Within r²SCAN, Y<sub>2</sub>FePtC (P4/mmm) is found to have an average Bader volume of Y of 14.5 Å^3, an average Bader volume of Fe of 15.5 Å^3, an average Bader volume of Pt of 31.4 Å^3 and an average Bader volume of C of 13.8 Å^3. A neutral vacant rhodium site (Va<sub>Rh</sub>) (site 2 of 3) in Sr<sub>2</sub>Rh<sub>4</sub>InAs<sub>3</sub> (P-4m2) (30-atom simulation cell, with respect to the elemental phases) was studied in OFR2 (remark: doubtful: it includes the strain energy of another functional's geometry), where its E<sub>f</sub> equals 1.17 eV. Bi2Ge3O9 (P63/m) was studied in HSE06+D3, where its elastic stiffness coefficient c<sub>33</sub> equals 81.1 GPa, its elastic stiffness coefficient c<sub>44</sub> equals 31.5 GPa and its elastic stiffness coefficient c<sub>66</sub> equals 48.8 GPa. SrSnIrO<sub>6</sub> (P-31c) was studied in r2SCAN and HSE06, where its ν of the strongest IR band equals 498 cm^-1, its intensity of the strongest IR band equals 4530 km/mol, its total IR intensity equals 7753 km/mol and its highest polar longitudinal optical phonon frequency equals 688 cm^-1.